Calculated properties

According to r2SCAN+rVV10, triclinic C4H13NO6P2Zn in P-1 has an average phonon frequency of the N atoms of 615 cm⁻¹, an average phonon frequency of the H atoms of 1684 cm⁻¹, an average phonon frequency of the Zn atoms of 186 cm⁻¹, an average phonon frequency of the C atoms of 799 cm⁻¹, an average phonon frequency of the P atoms of 609 cm⁻¹ and an average phonon frequency of the O atoms of 487 cm⁻¹.